Simulation summary

With MACE-MPA-0 (machine-learned potential), we obtain for MgLa$_2$FeSeS$_5$ (P1) a cell volume of 213.2 Å³ and a number of atoms in the cell of 10. Calculations on Ir₄CuB₂ (C2/m) with r²SCAN yield a cell volume of 167.4 Å³ and a number of formula units Z of 2. Calculations on Sr2MnReO6 (P21/c) with r²SCAN yield a cell volume of 251.2 Å³ and a number of formula units Z of 2. With HSE, we obtain for Ca8Gd15AuO32 (C2/m) a cell volume of 1836 Å³ and a number of formula units Z of 2. With r²SCAN, we obtain for LaTiNbO$_6$ (R3) a cell volume (hexagonal axes, Z = 3) of 356.4 Å³. With r2SCAN+rVV10, we obtain for K$_6$HgBr$_8$ (R$\bar{3}$) a cell volume (hexagonal axes) of 1499 Å³ and a number of formula units Z of 3. Calculations on Th$_4$ZnGa$_3$ (Amm2) with r²SCAN yield a cell volume (Z = 2) of 411.5 Å³. With r2SCAN+rVV10, we obtain for Zn2NBr (Pna21) a cell volume (16 atoms) of 282.1 Å³ and a volume per atom of 17.63 Å³. Calculations on Sc$_2$BiAlO$_6$ (R3) with GGA-PBE yield a cell volume (hexagonal axes) of 367.1 Å³ and a number of formula units Z of 3. With r²SCAN, we obtain for Sc$_7$HfW$_{11}$SbO$_{48}$ (P1) a cell volume (68 atoms) of 1251 Å³. Calculations on Cu$_2$O(SeO$_4$) (C2/m) with r²SCAN yield a cell volume (32 atoms) of 404.2 Å³. Calculations on AlB2-type TaB$_2$ (P6/mmm) with r2SCAN+D3 yield a cell volume (3 atoms) of 27.03 Å³ and a volume per atom of 9.010 Å³. With vdW-DF2, we obtain for ZrSnSe$_2$Te$_2$ (P3m1) a cell volume (Z = 1) of 198.2 Å³. With PBEsol+D3(BJ), we obtain for LiCa$_2$AgCl$_6$ (R3) a cell volume (hexagonal axes) of 686.1 Å³ and a number of atoms in the cell of 30. With PBE+D3, we obtain for LiZnPO4 (Cc) a cell volume of 2686 Å³ and a number of atoms in the cell of 224. With r2SCAN+D4, we obtain for antifluorite Rb2O (Fm-3m) a cell volume of 304.8 Å³, a number of atoms in the cell of 12 and a volume per atom of 25.40 Å³. Calculations on Mn5PtAs2 (I4/mmm) with r2SCAN+rVV10 yield a cell volume of 496.0 Å³ and a number of formula units Z of 4. Calculations on TiMo$_3$Se$_3$Te$_5$ (P3m1) with rev-vdW-DF2 yield a cell volume of 285.0 Å³, a number of formula units Z of 1 and a volume per atom of 23.75 Å³. With r²SCAN, we obtain for InAsO$_3$ (R3m) a cell volume (hexagonal axes, Z = 3) of 233.7 Å³ and a volume per atom of 15.58 Å³. Calculations on AlB2As3 (P3m1) with r²SCAN yield a cell volume of 99.84 Å³ and a number of formula units Z of 1. Calculations on Sn$_6$Ge (C2/c) with r²SCAN yield a cell volume (28 atoms) of 935.2 Å³. With r²SCAN, we obtain for SrCuIn$_5$ (P2$_1$/m) a cell volume of 345.5 Å³ and a number of atoms in the cell of 14. Calculations on KLaF$_4$ (I4$_1$/amd) with r²SCAN yield a cell volume (Z = 4) of 407.5 Å³. With LDA, we obtain for Ca$_2$MgTe$_3$ (P$\bar{3}$m1) a cell volume (6 atoms) of 169.8 Å³ and a volume per atom of 28.30 Å³. Calculations on Sr$_3$Ge$_2$O$_7$ (I4/mmm) with HSE yield a cell volume of 290.2 Å³ and a number of formula units Z of 2. With PET-OMat-S (machine-learned potential), we obtain for CsHP$_2$MoO$_9$ (P2$_1$/c) a cell volume of 929.1 Å³ and a number of atoms in the cell of 56. With GGA-PBEsol, we obtain for AsTe (Fm$\bar{3}$m) a cell volume of 200.1 Å³ and a number of formula units Z of 4. With r2SCAN+rVV10, we obtain for La$_3$Pd$_2$Cu$_3$ (P$\bar{6}$2m) a cell volume (8 atoms) of 172.3 Å³. With r2SCAN+rVV10, we obtain for Al$_2$TiS$_4$ (Pmmn) a cell volume (56 atoms) of 1006 Å³ and a volume per atom of 17.97 Å³. With BLYP, we obtain for L21 VCo$_2$Al a cell volume of 196.7 Å³ and a number of formula units Z of 4. With r2SCAN+rVV10, we obtain for (H3O)ReO4 (P41) a cell volume (36 atoms) of 398.9 Å³. Calculations on VO$_2$ (Fm$\bar{3}$m) with r²SCAN yield a cell volume (12 atoms) of 105.0 Å³.